Calculated properties

RhPd6Ag (P4/mmm) / r2SCAN meta-GGA / abs. cross section per particle volume (small sphere in water, 400–700 nm): 15 μm²/μm³ / abs. cross section per particle volume (small sphere in water, 700–1350 nm): 2.9 μm²/μm³
BaRuAuP (P4/nmm) / r2SCAN meta-GGA / abs. cross section per particle volume (small sphere in water, 400–700 nm): 20 μm²/μm³ / abs. cross section per particle volume (small sphere in water, 700–1350 nm): 7.1 μm²/μm³
Rb3Cd4F12 (Im-3m) / r2SCAN meta-GGA / abs. cross section per particle volume (small sphere in water, 400–700 nm): 0.67 μm²/μm³ / abs. cross section per particle volume (small sphere in water, 700–1350 nm): 5.8 μm²/μm³
RhPd2Cu (R3m) / r2SCAN meta-GGA / abs. cross section per particle volume (small sphere in water, 400–700 nm): 13 μm²/μm³ / abs. cross section per particle volume (small sphere in water, 700–1350 nm): 3.1 μm²/μm³